Computed values

When La2CN3Cl (No. 65) is calculated with r²SCAN, the constant-volume heat capacity (Cv, 50 K) is 33.6 J/(mol K), the constant-volume heat capacity (Cv, 100 K) is 75.6 J/(mol K), the constant-volume heat capacity (Cv, 200 K) is 116.2 J/(mol K), the constant-volume heat capacity (Cv, 298 K) is 135.1 J/(mol K), the constant-volume heat capacity (Cv, 600 K) is 156.1 J/(mol K) and the constant-volume heat capacity (Cv, 1000 K) is 165.9 J/(mol K).
When Ti3PdC (I4/mcm) is calculated with r²SCAN, the ΔE_hull is 11 meV/atom, the crystal binding energy relative to isolated atoms is 5.84 eV atom⁻¹, the electronic DOS g(EF) is 0.42 per eV per atom, the γ_bare is 4.95 mJ/(mol K²) and the density is 6.13 g/cm3.
When ordered Ge0.25Sn0.75O2 (No. 12) is calculated with r²SCAN, the lowest zone-center optical phonon frequency (negative if imaginary) is 125.7 cm-1, the mean coefficient of linear thermal expansion at T = 300 K is 3.962 ppm/°C, the Grüneisen parameter at 300 K is 0.948, the heat capacity at constant pressure (300 K) is 54.48 J/(mol K) and the third-law entropy at 298.15 K is 49.08 J/(mol K).
When Cu2EuCa2O4Cl2 (No. 139) is calculated with r2SCAN+U, the ΔE_hull is 44 meV/atom, the electronic DOS g(EF) is 0.54 per eV per atom, the γ_bare is 14.0 mJ/(mol K²) and the density is 5.03 g/cm3.
We ran r²SCAN on CdSiN2 (No. 33) and found that its S_vib(50 K) is 4.8 J/(mol K), its S_vib(100 K) is 17.6 J/(mol K), its S_vib(200 K) is 43.2 J/(mol K), its S_vib(298 K) is 66.0 J/(mol K), its S_vib(600 K) is 120.8 J/(mol K) and its S_vib(1000 K) is 167.6 J/(mol K).
When Al8Fe4Hf (No. 139) (at 7.5 GPa) is calculated with PBEsol+DMFT, the linear specific heat coefficient γ is 127.30 mJ/(mol K²).
When Al5Zn2Zr (No. 139) is calculated with r²SCAN, the ΔE_hull is 95 meV/atom, the crystal binding energy relative to isolated atoms is 3.49 eV atom⁻¹, the electronic DOS g(EF) is 0.41 per eV per atom, the γ_bare is 7.84 mJ/(mol K²) and the density is 4.52 g/cm3.
We ran r²SCAN on Ba2Cd(BO3)2 (C2/m) and found that its constant-volume heat capacity (Cv, 50 K) is 50 J/(mol K), its constant-volume heat capacity (Cv, 100 K) is 108 J/(mol K), its constant-volume heat capacity (Cv, 200 K) is 164 J/(mol K), its constant-volume heat capacity (Cv, 298 K) is 195 J/(mol K), its constant-volume heat capacity (Cv, 600 K) is 241 J/(mol K) and its constant-volume heat capacity (Cv, 1000 K) is 261 J/(mol K).
When a-Si0.89N0.11 (2.512 g/cc) is calculated with r2SCAN+rVV10 (remark: a learned potential made the glass), the vibrational entropy S_vib at 300 K is 2.27 k_B per atom and the ZPVE is 67.4 meV/atom.
When SnMgO3 (No. 161) is calculated with r²SCAN, the lowest zone-center optical phonon frequency (negative if imaginary) is 196.2 cm-1, the mean coefficient of linear thermal expansion at T = 300 K is 6.553 ppm/°C, the Grüneisen parameter at 300 K is 1.259, the heat capacity at constant pressure (300 K) is 93.10 J/(mol K) and the third-law entropy at 298.15 K is 78.40 J/(mol K).
When BiLa6O12 (No. 148) is calculated with r²SCAN, the ΔE_hull is 36 meV/atom, the crystal binding energy relative to isolated atoms is 6.28 eV atom⁻¹, the electronic DOS g(EF) is 0.51 per eV per atom, the γ_bare is 23.0 mJ/(mol K²), the density is 6.51 g/cm3 and the formation energy per atom including spin-orbit coupling is -3.102 eV atom⁻¹.
When Sn4In7Zn4MoSb15I (No. 1) is calculated with a learned potential, harmonic, on a structure that the potential relaxed and DFT didn't, the MLIP ratio of the top to the bottom of the first phonon gap (1 if gapless) is 1, the zero-point energy from a machine-learned potential is 22.8 meV/atom and the MLIP vibrational entropy S_vib at 298 K is 1370 J/(mol K).